Simulation summary

We ran r2SCAN + spin-orbit coupling on CoNi5 in Amm2 and found that its spin-only saturation magnetization μ₀M_s is 0.99 T. We ran r2SCAN + spin-orbit coupling on NiPd2Pt2 in I4/mmm and found that its spin-only saturation magnetization μ₀M_s is 0.37 T. When VCo5Pt6 in Immm is calculated with r2SCAN + spin-orbit coupling, the spin-only saturation magnetization μ₀M_s is 0.73 T. We ran r2SCAN + spin-orbit coupling on Fe3Ni4 in Immm and found that its spin-only saturation magnetization μ₀M_s is 1.72 T. We ran r2SCAN + spin-orbit coupling on ZrFe3 in R-3m and found that its spin-only saturation magnetization μ₀M_s is 1.22 T. When SrMnIrSi2 in I-4m2 is calculated with r2SCAN + spin-orbit coupling, the spin-only saturation magnetization μ₀M_s is 0.35 T. When Ti5Co6Zn in Immm is calculated with r2SCAN + spin-orbit coupling, the spin-only saturation magnetization μ₀M_s is 0.30 T. When NiVSe4 in Cm is calculated with r2SCAN + spin-orbit coupling, the spin-only saturation magnetization μ₀M_s is 0.13 T. When Fe5GaAl2 in I4/mmm is calculated with r2SCAN + spin-orbit coupling, the spin-only saturation magnetization μ₀M_s is 1.39 T. When Mn3NiPt12 in P4/mmm is calculated with r2SCAN + spin-orbit coupling, the spin-only saturation magnetization μ₀M_s is 0.78 T. When MnPdAuZn in I-4m2 is calculated with r2SCAN + spin-orbit coupling, the spin-only saturation magnetization μ₀M_s is 0.84 T. When NiRh4ZnIn2 in P4/mmm is calculated with r2SCAN + spin-orbit coupling, the spin-only saturation magnetization μ₀M_s is 0.23 T. When Co2NiAl in I-4m2 is calculated with r2SCAN + spin-orbit coupling, the spin-only saturation magnetization μ₀M_s is 0.91 T. We ran r2SCAN + spin-orbit coupling on MgFe2 in P63/mmc and found that its spin-only saturation magnetization μ₀M_s is 1.33 T. When Co4Al3Si in P4/mmm is calculated with r2SCAN + spin-orbit coupling, the spin-only saturation magnetization μ₀M_s is 0.21 T. We ran r2SCAN + spin-orbit coupling on Ca2Ni9Ga in Cmmm and found that its spin-only saturation magnetization μ₀M_s is 0.22 T. When MnAuZn2 in F-43m is calculated with r2SCAN + spin-orbit coupling, the spin-only saturation magnetization μ₀M_s is 0.76 T. We ran r2SCAN + spin-orbit coupling on Ti6Fe5Pt in Cmmm and found that its spin-only saturation magnetization μ₀M_s is 0.18 T. We ran r2SCAN + spin-orbit coupling on Co12Ni17 in I-43m and found that its spin-only saturation magnetization μ₀M_s is 1.30 T. When Fe3Rh4In in P4/mmm is calculated with r2SCAN + spin-orbit coupling, the spin-only saturation magnetization μ₀M_s is 1.38 T.